First-principles data

Formula	Space group	Functional	Result
GdIrH6	F-43m, cubic	HSE06	volume of the conventional unit cell 332.2 Å³; number of atoms in the cell 32
Zr4VO8	C2	r2SCAN+U+rVV10	volume of the conventional unit cell (26 atoms) 338.3 Å³
K2ZnNi3Se4	C2, monoclinic	r2SCAN+rVV10	volume of the conventional unit cell (Z = 2) 417.6 Å³
K4ZnCdPbSn	Cm, monoclinic	PBEsol	volume of the conventional unit cell (Z = 2) 573.9 Å³
Ti2Be3Ga	P63/mmc, hexagonal	r²SCAN	volume of the conventional unit cell 144.7 Å³; number of formula units Z 2; volume per atom 12.06 Å³
Sb3Te2S8	C2/m, monoclinic	r2SCAN+rVV10	volume of the conventional unit cell 690.0 Å³; number of atoms in the cell 26
Tl2Hg3PoTe3	P-1, triclinic	r2SCAN+rVV10	volume of the conventional unit cell (18 atoms) 587.9 Å³; volume per atom 32.66 Å³
Cu2F3	C2/c, monoclinic	r²SCAN	volume of the conventional unit cell 237.2 Å³; number of atoms in the cell 20
TiTa3Ru4	Cmmm, orthorhombic	PBE	volume of the conventional unit cell 249.9 Å³; number of formula units Z 2
B33 ZrNi	Cmcm	PBEsol	volume of the conventional unit cell 129.3 Å³; number of atoms in the cell 8; volume per atom 16.16 Å³
RhCu2	I4/mmm, tetragonal	SevenNet-0 (machine-learned potential)	volume of the conventional unit cell (Z = 2) 77.56 Å³; volume per atom 12.93 Å³
IrGe3P3	Cm, monoclinic	r²SCAN	volume of the conventional unit cell 250.3 Å³; number of formula units Z 2; volume per atom 17.88 Å³
Ga4Zr3Sn4O20	C2/m, monoclinic	r²SCAN	volume of the conventional unit cell (Z = 2) 752.7 Å³; volume per atom 12.14 Å³
CuScTe2	I-42d, tetragonal	vdW-DF3-opt1	volume of the conventional unit cell 476.0 Å³; number of atoms in the cell 16; volume per atom 29.75 Å³
VAu3	P4/nmm, tetragonal	PBEsol	volume of the conventional unit cell (8 atoms) 128.8 Å³
RbSrAlF6	Imma	r²SCAN	volume of the conventional unit cell (36 atoms) 568.1 Å³
Cs6RbKAg4P4	Cm	PBEsol	volume of the conventional unit cell (32 atoms) 1031 Å³
ScTa4S8	P63/mmc, hexagonal	r²SCAN	volume of the conventional unit cell 498.4 Å³; number of formula units Z 2; volume per atom 19.17 Å³
SrTeS3	P21/m, monoclinic	r2SCAN+rVV10	volume of the conventional unit cell (Z = 2) 251.5 Å³; volume per atom 25.15 Å³
elemental iron (Fe)	Fm-3m, cubic	EAM (force field)	volume of the conventional unit cell 46.88 Å³; number of atoms in the cell 4
D022 VPt3	I4/mmm, tetragonal	B3LYP	volume of the conventional unit cell (Z = 2) 125.4 Å³; volume per atom 15.67 Å³
TaNbP2O10	P4mm, tetragonal	PW91	volume of the conventional unit cell 171.6 Å³; number of formula units Z 1
YbNiGe2	Immm, orthorhombic	r²SCAN	volume of the conventional unit cell (32 atoms) 555.5 Å³
ZnMnS2	Pna21, orthorhombic	r²SCAN	volume of the conventional unit cell (16 atoms) 328.2 Å³